- InNbO$_{4}$ [#13], niobium antisite on the indium site (Nb$_{\mathrm{In}}$): HSE06 hybrid DFT zero-phonon line (ZPL) for hole capture at q = +1 3.58 eV, E$_{rel}$ (h⁺ capture at q = +1) 0.95 eV, avg. phonon energy (h⁺ capture at q = +1) 84 meV, lower-bound estimate of the Huang–Rhys parameter S for hole trapping in charge state +1 11.4, classical barrier ΔE$_{b}$ for non-radiative hole capture in the +1 charge state 1.82 eV, vertical emission energy for radiative hole capture by the +1 state 2.63 eV
- ReO3-type F$_{3}$Sc, scandium interstitial (Sc$_{\mathrm{i}}$): r²SCAN with HSE06 band edges zero-phonon line (ZPL) for hole capture at q = +2 6.10 eV, E$_{rel}$ (h⁺ capture at q = +2) 2.02 eV, avg. phonon energy (h⁺ capture at q = +2) 42 meV, classical barrier ΔE$_{b}$ for non-radiative hole capture in the +2 charge state 2.07 eV, vertical emission energy for radiative hole capture by the +2 state 4.08 eV, emission FWHM at 300 K for hole capture in charge state +2 0.84 eV
- Ag$_{2}$BaO$_{2}$ [#141], oxygen vacancy defect (Vac$_{\mathrm{O}}$): r²SCAN with HSE06 band edges ZPL (e⁻ capture at q = +1) 1.90 eV, lattice relaxation energy for electron capture by the +1 charge state 0.35 eV, mean phonon energy ħω for electron capture at q = +1 32 meV, lower limit of the Huang-Rhys parameter for electron capture at q = +1 11.1, classical electron capture barrier for charge state +1 1.70 eV, vertical emission energy for radiative electron capture by the +1 state 1.55 eV
- O$_{3}$SnSr [#74], lithium replacing strontium (Li$_{\mathrm{Sr}}$): HSE06 hybrid DFT (remark: The perfect crystal gains by a distortion that a defect or a carrier set off in another calculation, so it is probably unstable at 0 K, and these numbers are for the undistorted form) ZPL (e⁻ capture at q = 0) 2.80 eV, lattice relaxation energy for electron capture by the 0 charge state 1.26 eV, mean phonon energy ħω for electron capture at q = 0 50 meV, lower limit of the Huang-Rhys parameter for electron capture at q = 0 25.4, classical electron capture barrier for charge state 0 0.47 eV, vertical emission energy for radiative electron capture by the 0 state 1.54 eV
- SeTeZn$_{2}$ [#122], selenium vacancy defect (Vac$_{\mathrm{Se}}$): r²SCAN+rVV10 with HSE06 band edges (remark: further charges may be stable) zero-phonon line (ZPL) for hole capture at q = +1 1.32 eV, E$_{rel}$ (h⁺ capture at q = +1) 1.05 eV, avg. phonon energy (h⁺ capture at q = +1) 11 meV, lower-bound estimate of the Huang–Rhys parameter S for hole trapping in charge state +1 91.2, classical barrier ΔE$_{b}$ for non-radiative hole capture in the +1 charge state 0.02 eV
- KNdS$_{2}$ [#166], potassium antisite on the neodymium site (K$_{\mathrm{Nd}}$): r²SCAN+rVV10 with HSE06 band edges (remark: further charges may be stable) ZPL (e⁻ capture at q = -1) 2.16 eV, lattice relaxation energy for electron capture by the -1 charge state 0.58 eV, mean phonon energy ħω for electron capture at q = -1 23 meV, lower limit of the Huang-Rhys parameter for electron capture at q = -1 25.3, classical electron capture barrier for charge state -1 1.07 eV, vertical emission energy for radiative electron capture by the -1 state 1.58 eV
- Cu$_{3}$Ga$_{3}$Se$_{8}$Si [#81], chromium replacing copper (Cr$_{\mathrm{Cu}}$), Wyckoff site 1a, x = 0, y = 0, z = 0: r²SCAN with HSE06 band edges ZPL (e⁻ capture at q = +1) 1.05 eV, lattice relaxation energy for electron capture by the +1 charge state 0.12 eV, vertical emission energy for radiative electron capture by the +1 state 0.93 eV, free-to-bound emission linewidth at 300 K (electron capture in charge state +1) 0.18 eV
- sanbornite (BaO$_{5}$Si$_{2}$), oxygen vacancy defect (Vac$_{\mathrm{O}}$), 8d: 0.09, 0.04, 0.76: r²SCAN with HSE06 band edges (remark: further charges may be stable) ZPL (e⁻ capture at q = +1) 3.65 eV, lattice relaxation energy for electron capture by the +1 charge state 1.58 eV, mean phonon energy ħω for electron capture at q = +1 74 meV, lower limit of the Huang-Rhys parameter for electron capture at q = +1 21.3, classical electron capture barrier for charge state +1 0.68 eV, vertical emission energy for radiative electron capture by the +1 state 2.07 eV